Simulation summary

With DFT-r2SCAN, we obtain for Al2In5Sb7 [I-4m2, #119] a mh* (harmonic average over directions) of 0.081 m0.
With r2SCAN+D3(BJ), we obtain for TiCl2 [Fmm2, #42] ((010) biaxial strain, ε = +0.5%) (remark: doubtful) a mh* (harmonic average over directions) of 1.322 m0.
With DFT-PBEsol, we obtain for ZrPbO4 [I-4m2] (remark: doubtful) a mh* (harmonic average over directions) of 3.559 m0.
Calculations on InS [Pnnm, #58] (+0.5% strain applied along the [001] axis) with DFT-r2SCAN yield a mh* (harmonic average over directions) of 0.552 m0, an energy difference ΔE with respect to the unstrained lattice of 0.120 meV atom⁻¹ and a σ (uniaxial, tension positive) of 0.307 GPa.
With DFT-r2SCAN, we obtain for Rb2LaBiTe3S [Pm] a mh* (harmonic average over directions) of 0.923 m0, a Γ-point frequency of the computational cell's topmost phonon branch of 211.8 cm-1 and a mixing enthalpy with respect to P2/m Rb2LaBiTe4 and P2/m Rb2LaBiS4 of 7.154 meV atom⁻¹.
With DFT-PBEsol, we obtain for InLuH4F2 [I4/mmm, #139] a mh* (harmonic average over directions) of 0.465 m0.
With mBJ, we obtain for Pb2Bi2O7 [Fd-3m, #227] (remark: doubtful) a mh* (harmonic average over directions) of 6.789 m0.
Calculations on ScCsFr2F6 [I4/m, #87] with DFT-r2SCAN (remark: doubtful) yield a mh* (harmonic average over directions) of 4.346 m0.
Calculations on Ga3Cd3Te2SeI3 [P31m, #157] with MS-PBEl yield a mh* (harmonic average over directions) of 0.397 m0.
Calculations on ReLaRb2N4 [I-4, #82] with DFT-PBEsol (remark: doubtful) yield a mh* (harmonic average over directions) of 2.537 m0.
Calculations on SrBaZnN2 [I4mm] with DFT-r2SCAN yield a mh* (harmonic average over directions) of 0.738 m0.
With DFT-PBEsol, we obtain for ordered MgSe0.4Te0.6 [R3m, #160] a mh* (harmonic average over directions) of 0.505 m0, a G_VRH of 12.59 GPa, an E_Hill of 34.15 GPa, an elastic stiffness c11 of 60.07 GPa and an elastic stiffness c12 of 30.62 GPa.